Computed values

r2SCAN+rVV10 shifted to the HSE06 gap predicts that Rb2BaPa2S7 (I4/mmm) has a theoretical blueshift of the absorption onset from the bandgap of 0.56 eV, an energy at which direct absorption first reaches 10 per micrometre of 2.76 eV, an optical absorption coefficient for vertical transitions at a wavelength of 589 nm of 0.00 per μm and a photovoltaic efficiency limit of a 0.5 μm film from direct optical transitions of 7.9 %.
mBEEF gives Cs2GeCl2Br2 (I4/mmm) a CBM effective mass of 0.33 m_0.
DFT-r2SCAN predicts that Ba4Mg3H14 (P-62m) has a m_h (∥ ab) of 1.5 m_0 and a hole mass parallel to the c-axis of 0.85 m_0.
HSE06 with spin–orbit coupling predicts that Ba2Bi2S5 (C2/m) has a Seebeck coefficient α at 900 K without doping of 132 uV/K.
r2SCAN+rVV10 gives tetragonal CsAuI3 perovskite (I4/mmm) a DOS effective mass m_d* of the conduction band of 1.3 m_0, a CB effective density of states at room temperature of 3.7e+19 cm⁻³, an energy offset of the second conduction band from the first of 1.86 eV, an effective mass of a hole (m*_h) of 0.20 m_0, an effective hole mass for density of states calculations of 0.92 m_0 and a hole effective density of states (Nv) at room temperature of 2.2e+19 cm⁻³.
DFT-r2SCAN gives ordered Mg0.75Zn0.25S (P-43m) a frequency of the highest phonon mode of 423 cm^-1, a highest LO phonon frequency at Γ of 423 cm^-1, a mean phonon frequency of 240 cm^-1, a Debye temperature from the mean phonon frequency of 461 K, a maximum phonon gap of 16 cm^-1 and a vibrational energy at 0 K of 44.7 meV atom⁻¹.
DFT-r2SCAN gives AuGeS (Pmn2_1) (T/K = 600) a phonon frequency at which cumulative κ_lat reaches 50% of the total of 42 cm^-1 and a phonon frequency at which cumulative κ_lat reaches 90% of the total of 132 cm^-1.
r2SCAN+rVV10 gives Li2ZnSiSe4 (Pmn21) a net magnetic moment μ of 0.00 μ_B/atom.
DFT-PBEsol predicts that Mg6CuZn (I4/mmm) has a lowest Γ-point phonon frequency excluding acoustic modes (imaginary reported as negative) of 58.34 cm^-1, a basal-plane ρ_e-ph at room temperature of 6.315 uOhm cm, an e-ph resistivity at room temperature (I ∥ c) of 6.207 uOhm cm, an electron-phonon interaction constant lambda of 0.364 and an electronic mean free path at room temperature of 15.12 nm.
r2SCAN+rVV10 predicts that C14H16CuN2O6 (P-1) has a convex hull distance ΔE_hull of 190 meV atom⁻¹, a cohesive energy per atom of 4.88 eV atom⁻¹ and a density ρ of 1.67 g/cm³.
HSE06 with spin–orbit coupling gives n-type carriers in ZrC5H5Br3 (P-1) (remark: The electrons are so heavy that they may hop rather than move in bands, which the calculation assumes) a Seebeck coefficient α for a doping density of 1e+18/cm³ at 900 K of -791 uV/K, a Seebeck coefficient α for a doping density of 1e+19/cm³ at 900 K of -592 uV/K, a Seebeck coefficient α for a doping density of 1e+20/cm³ at 900 K of -393 uV/K and a Seebeck coefficient α for a doping density of 1e+21/cm³ at 900 K of -187 uV/K.
r2SCAN with HSE06 band edges gives the point defect F_S in AgScS2 (P-3m1) (Δμ at the growth limit of lowest defect ΔH_f) a ΔH_f (E_F = E_VBM + E_g/2) of 1.09 eV.